Calculated properties

r²SCAN run on Al4 B1 In1 Sb6 [P3m1, trigonal] finished: conventional cell volume = 342.8 Å³, number of formula units Z = 1
r²SCAN+D4 run on Ag1 Ge1 Sb2 Te5 [P3m1, trigonal] finished: unit cell volume (9 atoms) = 259.7 Å³, volume per atom = 28.86 Å³
GGA-PBE run on NiFe [C2/m] finished: volume of the conventional unit cell (8 atoms) = 90.84 Å³, volume per atom = 11.35 Å³
SevenNet-l3i5 (machine-learned potential) run on Al6 Pd1 [P4/mmm, tetragonal] finished: unit cell volume = 119.1 Å³, number of atoms in the cell = 7
PET-MAD-S 1.6 (machine-learned potential) run on C1 Ge2 Si1 [P-4m2, tetragonal] finished: unit cell volume = 65.37 Å³, number of formula units Z = 1
r²SCAN+rVV10 run on Bi1 Cd1 Cl1 O2 [I4mm, tetragonal] finished: volume of the conventional unit cell = 176.2 Å³, number of atoms in the cell = 10
r²SCAN run on Li2 N2 Th1 [P-3m1, trigonal] finished: conventional cell volume (Z = 1) = 64.99 Å³, volume per atom = 13.00 Å³
HSE run on Ba2HoTaO6 (barium holmium tantalate) [Fm-3m, cubic] finished: unit cell volume = 598.8 Å³, number of atoms in the cell = 40
r²SCAN+SOC run on C4 Mo3 N2 Ta3 [P2, monoclinic] finished: conventional cell volume = 128.2 Å³, number of atoms in the cell = 12, volume per atom = 10.68 Å³
GGA-PBEsol run on SnWO5 [I4mm] finished: cell volume V = 262.3 Å³, number of atoms in the cell = 14
CHGNet 0.3.0+D3(BJ) (machine-learned potential) run on La4 O8 Pt1 [Cmmm, orthorhombic] finished: volume of the conventional unit cell (Z = 2) = 369.7 Å³
GGA-PBE run on Ag [Fm-3m] finished: cell volume V (4 atoms) = 71.18 Å³